Computed values

Compound  Symmetry  Theory  Result
Ca3SnH2  Cmcm  r2SCAN meta-GGA  lattice vibrational entropy at 50 K 19.2 J/(mol K); lattice vibrational entropy at 100 K 57.0 J/(mol K); lattice vibrational entropy at 200 K 114.6 J/(mol K); lattice vibrational entropy at 298 K 154.2 J/(mol K); lattice vibrational entropy at 600 K 237.0 J/(mol K); lattice vibrational entropy at 1000 K 306.6 J/(mol K)
Ce2Os3U  R-3m, rhombohedral  r2SCAN meta-GGA  energy above hull (E_hull) 0.0 meV atom⁻¹; cohesive energy 6.61 eV/atom; D(EF) 1.03 per eV per atom; unenhanced Sommerfeld coefficient γ 14.64 mJ/(mol K²); density ρ 15.29 g cm⁻³; ΔEf with SOC -0.329 eV/atom
Ag4LaSc3  P4/mmm, tetragonal  r2SCAN meta-GGA  energy above hull (E_hull) 51 meV atom⁻¹; cohesive energy 3.65 eV/atom; D(EF) 0.71 per eV per atom; unenhanced Sommerfeld coefficient γ 13.44 mJ/(mol K²); density ρ 6.69 g cm⁻³
Ir3La3Si7  Amm2, orthorhombic  r2SCAN meta-GGA  energy above hull (E_hull) 4 meV atom⁻¹; cohesive energy 6.03 eV/atom; D(EF) 0.40 per eV per atom; unenhanced Sommerfeld coefficient γ 12.1 mJ/(mol K²); density ρ 8.03 g cm⁻³; ΔEf with SOC -0.958 eV/atom